Computed values

| Crystal | Space group | Functional | Result |
|---|---|---|---|
| Si6GeCSn4 | C2 | PET-OMAD-S (machine-learned potential) | conventional cell volume 537.5 Å³; number of formula units Z 2 |
| Al<sub>3</sub>B<sub>5</sub>Sb<sub>8</sub> | P3m1 | PBE+D3(BJ) | conventional cell volume (16 atoms) 317.6 Å³ |
| molybdenite (molybdenum disulfide) | P6<sub>3</sub>/mmc | r2SCAN+rVV10 | conventional cell volume (6 atoms) 108.4 Å³ |
| Ag<sub>2</sub>PtHfO<sub>5</sub> | P-1 | DFT-r2SCAN | conventional cell volume 463.0 Å³; number of atoms in the cell 36; volume per atom 12.86 Å³ |